Task: estimate the r2SCAN result for NbV2Pd9 (space group P4/mmm).
Answer: ρ_calc 10.7 g/cm3

Task: estimate the r2SCAN with HSE06 band edges result for Pm on Sr's site in Sr2InTaO6 (space group C2/m).
Answer: zero-phonon line for hole capture in charge state 0 5.11 eV, Franck-Condon shift d_FC for capture of a hole by a center of charge 0 0.99 eV, average phonon energy ⟨ħω⟩ for hole trapping at a defect of charge 0 80 meV, lower-bound estimate of the Huang–Rhys parameter S for hole trapping in charge state 0 12.3, ΔE_b (classical, nonradiative hole capture, q = 0) 4.32 eV and vertical emission energy for radiative hole capture by the 0 state 4.13 eV

Q: What does r2SCAN give for amorphous SiO2/largely crystalline HfO2 with an oxide layer of 50% In and 50% U (remark: a learned potential made the glass)?
A: The Vth change is -0.140 V, the increase in stack thickness is 3.268 Å and the (E − E_crystalline oxide) per cation is 0.360 eV.

Q: What does r2SCAN and r2SCAN+rVV10 give for ordered W₀.₅Mo₀.₅Se₂ (space group P-6m2) (remark: signs depend on the cell's orientation)?
A: The purely electronic Pockels coefficient r22 is 0.17 pm/V.

Q: What does r2SCAN give for Ti₃FeCo₂ (space group P4/mmm)?
A: The ω_p is 4.35 eV, the Fermi-surface rms average of v_F is 4.46 ×10⁵ m/s, the resistivity–mean free path product (ρλ) is 12.1 ×10⁻¹⁶ Ω m², the min. plasma freq. is 4.22 eV, the highest plasma frequency ω_p in any direction is 4.41 eV and the ρλ along the most favorable axis is 11.6 ×10⁻¹⁶ Ω m².

Q: What does r2SCAN+rVV10 give for Fm-3m Li2S(110) on Pnma CsPbBr3(010)?
A: The ideal work of separation is 0.603 J/m^2, the minimum atom–atom distance between film and substrate is 2.48 Å and the interface dipole (ID) is -0.513 eV.

Q: What does r2SCAN shifted to the HSE06 gap give for CsGaMo2O8 (space group P-3m1)?
A: The long-wavelength index of refraction is 1.81, the electronic dielectric constant is 3.28, the refractive index at 589 nm is 1.85, the birefringence in the long-wavelength limit is 0.024, the birefringence at 589 nm is 0.025 and the Abbe number is 32.

Task: estimate the r2SCAN+rVV10 result for C₁₀H₁₀CoN₄O₄ (space group P2₁/c).
Answer: net magnetization 0.1 μ_B/atom

Q: What does r2SCAN+rVV10 give for Eu₄As₂O (space group I4/mmm)?
A: The vibrational free energy at 50 K is 22 meV atom⁻¹, the vibrational free energy at 100 K is 15 meV atom⁻¹, the vibrational free energy at 200 K is -14 meV atom⁻¹, the vibrational free energy at 298 K is -53 meV atom⁻¹, the vibrational free energy at 600 K is -218 meV atom⁻¹ and the vibrational free energy at 1000 K is -497 meV atom⁻¹.

Task: estimate the r2SCAN result for CaAl₂O(BO₃)₂ (space group R-3c).
Answer: E_form -3.1 eV/atom

Task: estimate the r2SCAN+rVV10 result for CaPaUS₆ (space group P-31c).
Answer: size of the spin moment per uranium atom with spin-orbit interaction included 1.06 μ_B and net μ_spin (SOC) 0.92 μB per formula unit

Task: estimate the r2SCAN with HSE06 band edges result for chlorine incorporated on the fluorine sublattice in AuOF (space group R-3) (in equilibrium with the phases into which the crystal would decompose).
Answer: charge-state +1 formation energy (E_F at the VB maximum) 0.36 eV and charge-state 0 formation energy (E_F at the VB maximum) 0.64 eV